Computed values

PBEsol predicts that CrMg2AuN [P4/mmm] (remark: not the ground state) has an atomic volume of 14.0 Å³/atom.
r²SCAN predicts that Sr2Pt2Zn3 [C2/m] has an interband imaginary permittivity ε″ at 0.5 eV of 49, an interband imaginary permittivity ε″ at 0.75 eV of 51, an interband imaginary permittivity ε″ at 1 eV of 48, an interband imaginary permittivity ε″ at 1.25 eV of 31, an interband imaginary permittivity ε″ at 1.5 eV of 18 and an interband imaginary permittivity ε″ at 2 eV of 10.
r²SCAN gives K2MnCl4Br2 [I4/mmm] a magnetic moment of 0.33 Bohr magnetons per atom.
r2SCAN+U predicts that Ca2NiIO6 [P21/c] has an atomic volume of 12.0 Å³/atom.
r²SCAN gives Ni12AlSi3 [P4/mmm] a single-crystal elastic constant C11 of 342 GPa, a single-crystal elastic constant C12 of 173 GPa, a single-crystal elastic constant C13 of 174 GPa, a single-crystal elastic constant C33 of 343 GPa, a single-crystal elastic constant C44 of 147 GPa and a single-crystal elastic constant C66 of 146 GPa.
r²SCAN predicts that LiPaNpO6 [P-31c] has an atomic volume of 13.1 Å³/atom.
r2SCAN+rVV10 predicts that Sb10S3 [R-3m] has an atomic volume of 28.2 Å³/atom.
r2SCAN+rVV10 gives CaYSb [I4/mmm] a single-crystal elastic constant C11 of 88.0 GPa, a single-crystal elastic constant C12 of 30.8 GPa, a single-crystal elastic constant C13 of 25.9 GPa, a single-crystal elastic constant C33 of 145 GPa, a single-crystal elastic constant C44 of 31.8 GPa and a single-crystal elastic constant C66 of 51.8 GPa.
r2SCAN+rVV10 predicts that Sr11InP9 [Iba2] has a ratio of bulk modulus to shear modulus of 1.45, a longitudinal wave velocity of 4.64 km s⁻¹, a shear wave velocity of 2.78 km s⁻¹, an average elastic wave velocity vm of 3.08 km s⁻¹, a Debye temperature θD of 305 K and a minimum lattice thermal conductivity of 0.63 W/mK.
HSE06 predicts that WTi3C4 [Amm2] has an atomic volume of 12.8 Å³/atom.
r2SCAN with HSE06 band edges gives vanadium substituting for Pt in BaSm2PtO5 [P4/mbm] a no. of unpaired e⁻ (charge +2) of 1 and a no. of unpaired e⁻ (charge -2) of 1.
r²SCAN predicts that KZn2(BO3)Cl2 [R32] has a static dielectric constant ε0 of 5.0.
PBEsol with spin–orbit coupling predicts that Sc4Bi3Se [Cmmm] has an electrical resistivity along the a axis at 300 K of 39 micro-ohm cm, a 300 K resistivity in the b direction of 33 micro-ohm cm and a c-axis resistivity at 300 K of 35 micro-ohm cm.
r2SCAN+rVV10 gives La3GaN [Pm-3m] an interband imaginary permittivity ε″ at 0.5 eV of 2.9, an interband imaginary permittivity ε″ at 0.75 eV of 19, an interband imaginary permittivity ε″ at 1 eV of 20, an interband imaginary permittivity ε″ at 1.25 eV of 30, an interband imaginary permittivity ε″ at 1.5 eV of 39 and an interband imaginary permittivity ε″ at 2 eV of 17.
PBEsol predicts that MgHgSeTe [P3m1] has an E_form of -0.57 eV per atom.
HSE06 gives CaZrSeO6 [P312] an atomic volume of 12.9 Å³/atom.
AMSET without the carriers' screening of phonons (r2SCAN's bands fitted to HSE06's, with spin-orbit coupling) predicts that Ce2CdN2Se2 [P42/nmc] has a POP share of the total electron scattering rate at 600 K (pure crystal) of 88 %, a best-to-worst-axis S²σ ratio at 600 K from AMSET, at the electron concentration that maximizes the best-axis S²σ of 9.5, a maximum n-type power factor along the best axis at 600 K (AMSET) of 1.8 μW/(cm K²), an electrical conductivity σ calculated with AMSET for 10¹⁹ cm⁻³ electron doping at 600 K of 0.00 S/cm and an electron drift mobility μ computed using AMSET at a carrier density of 10¹⁹ cm⁻³ and 600 K of 0.0 cm2/V·s.
r²SCAN gives YNiAl4Ge2 [R-3m] a volumetric mass density of 4.51 g/cm3, an energy relative to competing phases of -54 meV/atom, a cohesive energy (E_coh) of 4.42 eV per atom and an electronic DOS g(EF) of 0.15 per eV per atom.
r2SCAN+rVV10 gives Al23.7Ba15.1B4.3O57 glass (remark: a learned potential made the glass) a κ_min (Cahill-Pohl, 300 K) of 0.81 W/mK, a high-temperature minimum thermal conductivity (Cahill model) of 0.89 W/mK, a longitudinal acoustic (LA) sound velocity vLA of 4.80 km s⁻¹ and a shear wave speed of 2.53 km s⁻¹.
r²SCAN gives Y4NSe2S [P2/m] an interband imaginary permittivity ε″ at 0.5 eV of 27, an interband imaginary permittivity ε″ at 0.75 eV of 28, an interband imaginary permittivity ε″ at 1 eV of 19, an interband imaginary permittivity ε″ at 1.25 eV of 15, an interband imaginary permittivity ε″ at 1.5 eV of 13 and an interband imaginary permittivity ε″ at 2 eV of 7.1.
r2SCAN+rVV10 predicts that NaLiLa6Co4Zn2B4 [P4mm] (remark: the magnetic order is undecided) has a magnetic moment of 0.02 Bohr magnetons per atom.
r2SCAN+U predicts that Co3AlO6 [C2/m] has an E_form of -1.66 eV per atom.
r²SCAN gives the (101) surface of MnGa3 [P42/mnm] a work function Φ of 4.37 eV.
r2SCAN+rVV10 predicts that Bi2IrO7 [Imma] has a volumetric mass density of 8.76 g/cm3, an energy relative to competing phases of 173 meV/atom, a cohesive energy (E_coh) of 4.11 eV per atom and an electronic DOS g(EF) of 0.22 per eV per atom.